Calculated properties

## Th-Hf-Fe compound ThHf2Fe9 (No. 160)
r²SCAN results
theoretical density: 10.23 g/cm3
energy above the lowest-energy combination of other phases: 71 meV/atom
cohesive energy of the solid: 5.11 eV/atom
density of states at the Fermi energy: 0.65 per eV per atom

## AuCu3-type YTl3 (Pm-3m), dilute Sn solute
r²SCAN results
remark: it replaces Tl
enthalpy of solution at saturation: 0.26 eV
misfit volume ΔV: -0.5 Å³ per solute atom

## OsIn3 (P42/mnm)
HSE results
C13: 76.28 GPa
C33: 143.8 GPa
C44: 76.94 GPa
Poisson's ratio (Hill): 0.253
longitudinal sound velocity v_l (polycrystalline): 4.422 km/s
polycrystalline shear wave velocity: 2.544 km/s

## Nb-V-Cr compound Nb6VCr (No. 139)
r²SCAN results
V_zz(V): -0.84 ×10²¹ V/m²
asymmetry parameter η of the V EFG tensor: 0.00
magnitude of C_Q(V): 1.05 MHz
highest V NQR frequency: 0.226 MHz
V_zz(Cr): 0.16 ×10²¹ V/m²
asymmetry parameter η of the Cr EFG tensor: 0.00

## InAl3Sb4 (P-43m), Sb on In's site
r²SCAN+rVV10 with HSE06 band edges results
remark: further charges may be stable
number of unpaired spins in charge state +2: 0.00
number of unpaired spins in charge state +1: 1
number of unpaired spins in charge state 0: 0.00

## strontium zirconium iron oxide Sr3ZrFe2O9 (No. 123)
GGA-PBEsol results
volume: 12.1 Å³/atom

## tungsten(110)/yttrium oxide (110) (bixbyite structure)
r²SCAN+rVV10 results
remark: this method failed a lab check: a work of adhesion's change between two substrates
W_sep: 1.56 J/m2
work of adhesion (limited to the metal's work of cohesion): 1.56 J/m2
angle of contact: 127 degrees

## strontium manganese neptunium oxide SrMnNpO5 (No. 2)
r²SCAN+U results
magnetic moment: 0.75 Bohr magnetons per atom

## Ca-Y-Rh-Zn compound CaYRh2Zn (No. 44)
r²SCAN results
modulus of elasticity in shear: 34.9 GPa
tensile modulus: 93.5 GPa
negative ratio of transverse to axial strain: 0.34
theoretical density: 6.71 g/cm3
bulk modulus −V(∂P/∂V): 95.6 GPa
universal anisotropy: 0.58

## Ca4BiPO (I4mm)
r²SCAN results
formation enthalpy: -1.81 eV/atom

## potassium rhenium selenide K2Re3Se6 (No. 15)
r²SCAN + spin-orbit coupling results
valence-band spin splitting: 0.00 meV
valence-band spin-splitting constant: 0.00 eV Å
spin splitting Δ_CB: 0.00 meV
spin-splitting parameter α of the conduction band: 0.00 eV Å

## potassium palladium selenide K2PdSe2 (No. 71), neutral Se antisite on the Pd site, 35-atom cell, chemical potentials of the pure elements
r²SCAN+rVV10 results
E_form: 0.70 eV